We ran DFT (r2SCAN) on In4NP2Sb [P3m1] and found that its crystallographic density D_x is 5.430 g/cc, its average nearest-neighbor distance is 2.445 Å, its cell length a is 4.111 Å, its lattice constant c is 13.73 Å and its average first-shell bond length around the In site is 2.524 Å.
We ran PET-MAD-S 1.6 (machine-learned potential) on Mg4Sb2S [I4/mmm] (remark: without LO-TO splitting) and found that its highest-frequency Γ mode without LO–TO splitting is 450 cm-1.
When CaB2TeO6 [Pna21] is calculated with DFT (r2SCAN), the ΔE_f is -2.34 eV atom⁻¹.
When NaAg2AlF6 [R-3] is calculated with r²SCAN shifted to the HSE06 gap, the zero-frequency electronic refractive index is 1.54, the electronic part of the relative permittivity (ε_el) is 2.37, the index of refraction at 589 nm is 1.55, the birefringence Δn at long wavelengths is 0.004, the birefringence Δn at 589 nm is 0.005 and the Abbe number is 67.
When the Va_In^× defect in InPO4 [I41/amd] (36-atom cell) is calculated with DFT (r2SCAN), the average outward displacement of the defect's nearest neighbors is 0.071 Å and the maximum atomic displacement in the host lattice is 0.088 Å.
We ran r²SCAN+rVV10 with HSE06 band edges on hexagonal InN(10-10)/cubic C(110) and found that its ΔE_v (InN relative to C) is 0.30 eV and its ΔE_c (InN relative to C) is -4.32 eV.
We ran r²SCAN+rVV10 on the cubic CeO2(110)/cubic ZnSe(110) interface and found that its work of separation is 1.18 J/m^2, its minimum distance across the interface d_min is 1.95 Å and its dipole potential step across the interface is -2.14 eV.
When CaLaAgTe3 [P21/m] is calculated with DFT-PBEsol, the wavenumber of the lowest-lying optical phonon at the Brillouin zone centre (negative if imaginary) is 35.74 cm-1.
We ran DFT (r2SCAN) on Mn6Ga2C [Fm-3m] and found that its calculated electronic band gap is 0.00 eV.
We ran DFT-PBEsol on BaMnCuAs2 [I-4m2] and found that its electrical resistivity at 300 K is 44.0 μΩ·cm.
When the (100) surface of FeIr2Rh [I-4m2] (7.5 Å film) is calculated with PET-OMat-S (machine-learned potential), the surface formation energy is 2.65 J/m^2.
When CsNi(SeO4)2 [R-3] is calculated with hybrid DFT (HSE06), the size of the largest magnetic moment inside any nickel atomic sphere is 0.95 Bohr magnetons.
When Sc4ON [Imma] is calculated with hybrid DFT (HSE06), the calculated electronic band gap is 0.00 eV.
When spinel CoCr2O4 [Fd-3m] (at 600 K) is calculated with r²SCAN+U, the percentage ratio of third-order to harmonic forces under classical thermal sampling is 20, the percent 4-phonon contribution to τ⁻¹ of heat-carrying phonons is 7 and the 100 × κ_C/(κ_P + κ_C) is 3.
We ran r²SCAN with HSE06 band edges on the Mg_Si defect in Si (remark: further charges may be stable) and found that its (0/−1) thermodynamic transition level above the valence band edge is 0.67 eV, its (0/−1) thermodynamic transition level below the conduction band edge is 0.48 eV, its (−1/−2) thermodynamic transition level above the valence band edge is 1.09 eV and its (−1/−2) thermodynamic transition level below the conduction band edge is 0.06 eV.
We ran DFT (r2SCAN) on the (0001) surface of YMgPd [P-62m] (outermost layer Mg3Pd2, subsurface Y3Pd) and found that its electron work function is 3.49 eV.